Simulation summary

According to DFT (r2SCAN), Rh3Zn2In2 (C2/m) has a shortest Rh–Zn bond length of 2.53 angstrom and a shortest Rh–In bond length of 2.67 angstrom.

At the DFT (r2SCAN) level, ScPaS3 (Cmcm, no. 63) shows a volume per atom of 21 A^3/atom.

According to r2SCAN with HSE06 band edges, W_V in SrV2O6 (C2/m, no. 12) (remark: further charges may be stable; The perfect crystal gains by a distortion that a defect or a carrier set off in another calculation, so it is probably unstable at 0 K, and these numbers are for the undistorted form) has an E(+/0) - E_VBM of 3.14 eV and an E_CBM - E(+/0) of 0.85 eV.

At the DFT (r2SCAN) level, ordered ZnTe0.2S0.8 (I-4, no. 82) shows a formation energy per atom of -0.9 eV atom⁻¹.

At the hybrid DFT (HSE06) level, La2Zn2O5 (1 0 0) (Pnma, no. 62) (terminated by 2 O, with O beneath, from the bulk band edges) shows a VBM depth below vacuum of 5.2 eV.

At the r2SCAN+rVV10 level, MgHg2Cd2Te5 (I-4m2) shows an E_above_hull of 4 meV/atom, a crystal binding energy relative to isolated atoms of 2.32 eV atom⁻¹, a density of 6.22 g/cc and a ΔHf (incl. SOC) of -0.475 eV atom⁻¹.

According to DFT (r2SCAN), the 121Sb Mössbauer spectrum of Ti2FeNiSb2 (R3m) has a site-averaged isomer shift δIS (rel. to InSb) of 2.91 mm/s.

According to DFT (r2SCAN), Nb6VNi (I4/mmm, no. 139) (remark: metallic, and in good metals electrons carry most of the heat) has a K/μ of 3.92, a longitudinal wave speed cL of 5.27 km s⁻¹, a transverse wave speed cT of 2.30 km s⁻¹, an average sound velocity of 2.60 km s⁻¹, a Debye temperature (ΘD) of 303 K and a κ_min of 0.84 W/mK.

At the DFT (PBEsol) level, Ru4Pd2Ag7Zn2Ge3 (P4/mmm, no. 123) shows a volume per atom of 15 A^3/atom.

According to rev-vdW-DF2, LaPt2Sn2 (I4/mmm) has a density of states within about 0.2 eV of the Fermi energy of 0.453 states/eV per atom.

At the DFT (r2SCAN) level, MnH6C2P2O6 (P-1, no. 2) (remark: the magnetic order is undecided) shows a maximum atomic magnetic moment μ_max of 4.19 μB, a μ0M of 0.36 T and an energetic preference for ferromagnetism over the lowest-lying alternative ordering of -1 meV per magnetic atom.

According to DFT (r2SCAN), AgAuP3 (C2/m, no. 12) has a volume per atom of 20 A^3/atom.